We ran DFT (r2SCAN) on the Co3Pt5 (221) surface (Cmmm, #65) (terminated by Co3Pt5 over Co3Pt5) and found that its outer atoms move out from slab middle (Pt) is -0.01 Å and its outer atoms move out from slab middle (Co) is -0.08 Å.
When YZr2Ni9 (P4/mmm, #123) is calculated with DFT (r2SCAN), the states at the Fermi level is 0.25 per eV per atom.
As measured, Tb (hcp, P63/mmc) has a work function of 3.09 eV (photoelectric). We ran r²SCAN+rVV10 on the Tb (10-13) surface (P63/mmc, #194) and found that its work function is 3.14 eV.
When Y3Cu2Al (P4/mmm, #123) is calculated with DFT (r2SCAN), the mean Bader charge (Y) is 1.47 e, the mean Bader charge (Cu) is -1.51 e and the mean Bader charge (Al) is -1.39 e.
When Sc2RhPt (P4/mmm, #123) is calculated with DFT (r2SCAN), the electrons per atom (filled shells, Sc 3d) is 1.8, the band centre from the Fermi level (filled shells, Sc 3d) is -2.95 eV, the electrons per atom (filled shells, Rh 4d) is 8.5, the band centre from the Fermi level (filled shells, Rh 4d) is -2.80 eV, the electrons per atom (filled shells, Pt 5d) is 9.0 and the band centre from the Fermi level (filled shells, Pt 5d) is -4.07 eV.
We ran DFT (r2SCAN) on Pd7GaAs2 (I4/mmm, #139) and found that its plasma frequency is 4.42 eV, its rms Fermi velocity is 6.56 ×10⁵ m/s, its resistivity times mean free path is 17.9 ×10⁻¹⁶ Ω m², its lowest plasma frequency is 4.26 eV, its highest plasma frequency is 4.73 eV and its resistivity times mean free path along best axis is 16.6 ×10⁻¹⁶ Ω m².
We ran DFT (r2SCAN) on CaNiZn (Pnma) and found that its states at the Fermi level is 0.44 per eV per atom.
When CaNiAl2 (Cmcm, #63) is calculated with DFT (r2SCAN) (remark: metallic, and in good metals electrons carry most of the heat), the bulk over shear modulus is 1.36, the longitudinal sound speed is 6.08 km/s, the transverse sound speed is 3.70 km/s, the mean sound speed is 4.09 km/s, the Debye temperature is 459 K and the minimum lattice thermal conductivity is 1.1 W/(m K).
We ran r²SCAN+U on Rb2Ni2TeO6 (C2/m, #12) and found that its isochoric specific heat at 298 K is 0.427 J/(g K).
When C4H6MnO5 (Pna21) is calculated with r²SCAN + SOC, the magnetic anisotropy constant is 0.010 MJ/m³ and the magnetic anisotropy energy is 0.0099 meV per magnetic atom.
We ran r²SCAN+rVV10 with HSE06 band edges on BaAgP(0001) (P63/mmc)/CaMg2As2(0001) (P-3m1) and found that its valence offset (film less substrate) is 1.52 eV and its conduction offset (film less substrate) is 0.41 eV.
When the Co(111) (Fm-3m)/BaF2(111) (Fm-3m) interface is calculated with r²SCAN+rVV10, the shortest distance across is 2.14 Å and the interface dipole is 2.01 eV.
When MgCdSn4O6 (Pm, #6) (-2% biaxial strain in the (001) plane) is calculated with HSE06+D3(BJ), the calculated band gap is 0.32 eV.
We ran r²SCAN+rVV10 on Ti2PdBi (P-3m1, #164) and found that its volume is 20.9 Å³/atom.
When p-type conduction in gamma-Li2BeSiO4 is calculated with r²SCAN + SOC, the highest power factor over relaxation time (300 K) is 10 ×10¹⁰ W/(m K² s), the highest power factor over relaxation time (600 K) is 26 ×10¹⁰ W/(m K² s) and the highest power factor over relaxation time (900 K) is 32 ×10¹⁰ W/(m K² s).
We ran DFT (r2SCAN) on Zn2SnSiAs4 (I-4) and found that its hole mass (in the ab plane) is 0.40 m_e and its hole mass (along c) is 0.38 m_e.